First-principles data

According to hybrid DFT (HSE06), As1 Ba4 O1 Sb1 [I4mm, tetragonal] has a theoretical smallest direct band-gap energy Eg,dir of 1.20 eV, a theoretical energy gap including spin-orbit interaction of 1.04 eV and a theoretical SOC-corrected minimum direct gap of 1.04 eV.

At the DFT (r2SCAN) level, MgNb2Ru3 [P4/mmm] shows a D(EF) of 0.26 per eV per atom.

According to hybrid DFT (HSE06), Se1 Si1 Sn1 [P4/nmm, tetragonal] has a theoretical band gap Eg of 0.00 eV.

At the r2SCAN, against HSE06's band edges level, an interstitial K atom (K_i) in Bi14 Mo5 O36 [C2, monoclinic] shows a donor depth below Ec of 0.83 eV and a depth ΔE of the deepest defect level from the closer of Ec and Ev of 0.83 eV.

At the DFT (r2SCAN) level, Pu2O2Se [P-3m1] shows a magnetisation μ0M of 1.23 T.

At the r2SCAN with HSE06 band edges level, an O-site vacancy (VO) in Al10 B12 Ba8 O41 [P-1, triclinic] (2i site at (0.32, 0.29, 0.09), under the growth conditions most favorable for the defect) shows a formation energy E_f of the defect with charge +2 for a Fermi level at the top of the valence band of -4.02 eV, a formation energy E_f of the defect with charge +1 for a Fermi level at the top of the valence band of -0.84 eV, a formation energy E_f of the defect with charge 0 for a Fermi level at the top of the valence band of 1.99 eV, a formation energy E_f of the defect with charge -1 for a Fermi level at the top of the valence band of 8.05 eV, a formation energy E_f of the defect with charge -2 for a Fermi level at the top of the valence band of 14.51 eV and a formation energy E_f of the defect with charge -3 for a Fermi level at the top of the valence band of 20.94 eV.

At the hybrid DFT (HSE06) level, the GaAs/Ge(001) heterojunction with Sn replacing an interfacial Ge atom (areal density 1.55 × 10¹⁴ cm⁻²) shows a substitutional impurity energy in the bulk of the germanium, referenced to the principal interfacial site of 0.19 eV and a ΔE vs. main interface site (Ge site, atomic layer 1 of Ge) of 0.00 eV.

At the DFT (r2SCAN) level, Hf2Mn12P7 [P-6] shows a log-log slope of magnetic moment versus volume of 2.26 and a bulk modulus (K) of 104 GPa.